Simulation summary

| compound | symmetry | method | remark | total spin moment [μB/formula unit] |
|---|---|---|---|---|
| Sr3Mo2Al3 | Pm, #6 | r2SCAN meta-GGA | the magnetic order is undecided | 0.05 |
| NbFeCoSi | F-43m, #216 | PBEsol+SOC | another spin order may be lower | 1.97 |
| Nb4C3Bi2 | P-3m1, #164 | r2SCAN+rVV10 | - | 0.00 |
| CoAl2SeO8 | Cmmm, #65 | MS1 | another spin order may be lower | 1.00 |
| CdZnS2 | I-42d, #122 | r2SCAN+rVV10 | - | 0.00 |
| C2CuN2Se2 | C2/m | HSE06+D3(BJ) | another spin order may be lower | 1.00 |
| Li2Cr2O7 (lithium dichromate) | Fdd2, #43 | r2SCAN+rVV10 | - | 0.00 |
| LiAl(CO3)2 | P-31c, #163 | HSE06 hybrid DFT | - | 0.00 |
| TaRhCo4 | F-43m, #216 | PBEsol+SOC | - | 5.36 |
| Zn2CoTa2O8 | C2/c, #15 | r2SCAN meta-GGA | the magnetic order is undecided | 3.00 |
| NaSn2Sb2 | R3m | r2SCAN+rVV10 | - | 0.00 |
| BaZnCl2F2 | Cmc21 | r2SCAN meta-GGA | - | 0.00 |
| CrCl2 (chromous chloride) | R-3, #148 | r2SCAN+U | - | 0.00 |
| La(OH)3 (lanthanum(III) hydroxide) | Imm2, #44 | r2SCAN+D4 | - | 0.00 |
| FePd3 | Pmmm | DFT-LDA | another spin order may be lower | 4.03 |
| GaTeI | P3m1, #156 | r2SCAN meta-GGA | - | 0.00 |